Compound  Space group  Functional  Result
SnCuLa$_3$Se$_7$  No. 173  r2SCAN+rVV10  electric field gradient V$_{zz}$ at La 8.04 ×10²¹ V/m²; EFG asymmetry parameter η at the La site 0.95; unsigned quadrupole coupling constant (QCC) of La 40.1 MHz; highest zero-field quadrupole resonance frequency of the La nuclei 7.75 MHz; electric field gradient V$_{zz}$ at Cu 6.85 ×10²¹ V/m²; EFG asymmetry parameter η at the Cu site 0.00
LaRbCs$_2$Br$_6$  No. 14  r2SCAN+rVV10  electric field gradient V$_{zz}$ at Cs -2.76 ×10²¹ V/m²; EFG asymmetry parameter η at the Cs site 0.43; unsigned quadrupole coupling constant (QCC) of Cs 0.229 MHz; highest zero-field quadrupole resonance frequency of the Cs nuclei 0.048 MHz; electric field gradient V$_{zz}$ at Rb 1.62 ×10²¹ V/m²; EFG asymmetry parameter η at the Rb site 0.11
Ga$_5$Ir$_6$Co  No. 71  r²SCAN  electric field gradient V$_{zz}$ at Co -0.74 ×10²¹ V/m²; EFG asymmetry parameter η at the Co site 0.44; unsigned quadrupole coupling constant (QCC) of Co 7.56 MHz; highest zero-field quadrupole resonance frequency of the Co nuclei 1.59 MHz
Ga$_2$AgMg$_3$Y$_3$  No. 189  r²SCAN  electric field gradient V$_{zz}$ at Ag 2.08 ×10²¹ V/m²; EFG asymmetry parameter η at the Ag site 0.00; electric field gradient V$_{zz}$ at Ga -4.21 ×10²¹ V/m²; EFG asymmetry parameter η at the Ga site 0.00; unsigned quadrupole coupling constant (QCC) of Ga 17.4 MHz; highest zero-field quadrupole resonance frequency of the Ga nuclei 8.70 MHz